r²SCAN predicts that Cs3AuSn4 [Pmmn] has a density of 5.06 g/cm³, an E_compound − E_competing phases of -44 meV per atom and an energy of cohesion of 2.74 eV/atom.